Calculated properties

Compound, Symmetry, System, Theory, in-plane ρ0 × λ (⊥ c) [10⁻¹⁶ Ω m²], ρλ along the c-axis [10⁻¹⁶ Ω m²]
Pd2CaSb, No. 166, with the lattice vectors of SrPd2Sb, r²SCAN, 11.85, 76.38